orthorhombic LiSr₂Ge₃ [Fmmm], CB electrons; r²SCAN + SOC (remark: The undoped crystal's own electrons and holes change the coefficient by 10 μV/K or more up to 10²¹ per cm³ at 300 K, up to 10²¹ at 600 K and up to 10²¹ at 900 K, and the second set's often at heavier doping and lower temperature too. Those values hang on the overlap, and on giving electrons and holes the same relaxation time. r2SCAN can close a real gap. HSE06 gives these bands no gap); highest power factor over relaxation time (300 K): 3.3 ×10¹⁰ W/(m K² s); highest power factor over relaxation time (600 K): 9.4 ×10¹⁰ W/(m K² s); highest power factor over relaxation time (900 K): 15 ×10¹⁰ W/(m K² s)